Simulation summary

Q: What does vdW-DF2 give for Bi<sub>Pt</sub> (site 4 of 4) in a sheet of ordered PtS<sub>0.75</sub>Se<sub>1.25</sub> (x_Bi = 25%) (remark: doubtful)?
A: The vacuum work function is 5.44 eV.

Task: estimate the DFT (PBEsol) result for a (100) film of VPd2 (about 12 Å thick, with Cu for the outermost Pd).
Answer: vacuum work function 4.56 eV

Q: What does DFT-LDA give for a two-dimensional crystal of Mo4ReS9Te (Cm) (2 layers) (remark: doubtful)?
A: The vacuum work function is 4.10 eV.

Task: estimate the r2SCAN meta-GGA result for the LaNi<sub>2</sub>SbP(100) surface (P4/nmm, No. 129) (spin polarisation off).
Answer: vacuum work function 3.90 eV

Q: What does DFT-LDA give for a neutral Sc vacancy in a sheet of ScTe3 (32-atom cell) (remark: doubtful)?
A: The vacuum work function is 4.98 eV.

Task: estimate the r2SCAN meta-GGA result for the CaLaBiFeO<sub>6</sub>(10-1) surface (Pc, No. 7) (O-terminated, with O, O and Ca beneath).
Answer: vacuum work function 4.47 eV

Q: What does r2SCAN meta-GGA give for the ZrMoGe(101) surface (Pnma, No. 62) (ZrGe-terminated, with Zr beneath)?
A: The vacuum work function is 3.67 eV.

Q: What does r2SCAN+SOC give for the (010) surface of Au4InSn2 (Pbam) (10.4 Å film)?
A: The vacuum work function is 4.51 eV.

Task: estimate the r2SCAN meta-GGA result for the Ti<sub>2</sub>AlC(10-11) surface (R3m, No. 160) (Ti-terminated, with C beneath).
Answer: vacuum work function 2.99 eV

Q: What does r2SCAN meta-GGA give for the Ni<sub>3</sub>Os<sub>2</sub>Al<sub>6</sub>(011) surface (Immm, No. 71) (spin polarisation off)?
A: The vacuum work function is 3.97 eV.

Task: estimate the r2SCAN meta-GGA result for the TiCu<sub>2</sub>(110) surface (Cmcm, No. 63) (Cu-terminated, with Ti beneath).
Answer: vacuum work function 3.76 eV

Q: What does r2SCAN meta-GGA give for the Ti<sub>5</sub>Nb(010) surface (Amm2, No. 38) (film 4.9 angstroms in thickness)?
A: The vacuum work function is 3.41 eV.

Task: estimate the r2SCAN meta-GGA result for the (10-12) surface of Mn4FeGe3 (P-31m).
Answer: vacuum work function 4.39 eV

Q: What does r2SCAN meta-GGA give for a film, in (001) orientation, of HfIn<sub>2</sub> (thickness ≈ 13 Å)?
A: The vacuum work function is 3.91 eV.

Task: estimate the r2SCAN meta-GGA result for the NiCo<sub>5</sub>S<sub>8</sub>(111) surface (F-43m, No. 216) (terminated by a half-occupied layer of Co, with Ni beneath).
Answer: vacuum work function 4.69 eV

Q: What does mBEEF give for the MgLa<sub>3</sub>Al<sub>2</sub>(110) surface (P4/mmm, No. 123) (film 7.9 angstroms in thickness)?
A: The vacuum work function is 3.22 eV.